Simulation summary

Formula & Symmetry & Functional & Result \\
\hline
tetragonal MnFe2Zn & P4/mmm & r2SCAN & distance to the convex hull 129 meV atom⁻¹; crystal binding energy relative to isolated atoms 3.43 eV atom⁻¹; N(E_F) 0.63 per eV per atom; unrenormalised electronic heat capacity coefficient 5.92 mJ/(mol K²); ρ 7.45 g/cm³ \\
monoclinic Ca2Y3Sn4 & P2_1/c & r2SCAN & distance to the convex hull 0.0 meV atom⁻¹; crystal binding energy relative to isolated atoms 4.13 eV atom⁻¹; N(E_F) 0.29 per eV per atom; unrenormalised electronic heat capacity coefficient 6.21 mJ/(mol K²); ρ 5.15 g/cm³; formation energy with SOC -0.847 eV atom⁻¹ \\
SrPdPtBi2 & P21/m & r2SCAN+rVV10 & distance to the convex hull 22 meV atom⁻¹; crystal binding energy relative to isolated atoms 4.14 eV atom⁻¹; N(E_F) 0.43 per eV per atom; unrenormalised electronic heat capacity coefficient 5.05 mJ/(mol K²); ρ 10.66 g/cm³; formation energy with SOC -0.559 eV atom⁻¹ \\
tetragonal CrFe3Rh12 & P4/mmm & r2SCAN & distance to the convex hull 12 meV atom⁻¹; crystal binding energy relative to isolated atoms 5.29 eV atom⁻¹; N(E_F) 0.82 per eV per atom; unrenormalised electronic heat capacity coefficient 31.0 mJ/(mol K²); ρ 11.18 g/cm³ \\
rhombohedral Sr3Rh2P & R-3c & r2SCAN & distance to the convex hull 17 meV atom⁻¹; crystal binding energy relative to isolated atoms 3.94 eV atom⁻¹; N(E_F) 0.50 per eV per atom; unrenormalised electronic heat capacity coefficient 7.02 mJ/(mol K²); ρ 5.17 g/cm³ \\
orthorhombic Sr2Pd5Ge4 & Cmce & r2SCAN & distance to the convex hull 4 meV atom⁻¹; crystal binding energy relative to isolated atoms 4.31 eV atom⁻¹; N(E_F) 0.40 per eV per atom; unrenormalised electronic heat capacity coefficient 10.2 mJ/(mol K²); ρ 7.53 g/cm³ \\
tetragonal Fe2Co & I4/mmm & r2SCAN & distance to the convex hull 0.0 meV atom⁻¹; crystal binding energy relative to isolated atoms 4.85 eV atom⁻¹; N(E_F) 0.31 per eV per atom; unrenormalised electronic heat capacity coefficient 2.16 mJ/(mol K²); ρ 8.20 g/cm³ \\
Pd2AgGa6 & C2/m & r2SCAN & distance to the convex hull 91 meV atom⁻¹; crystal binding energy relative to isolated atoms 3.34 eV atom⁻¹; N(E_F) 0.31 per eV per atom; unrenormalised electronic heat capacity coefficient 6.66 mJ/(mol K²); ρ 8.12 g/cm³ \\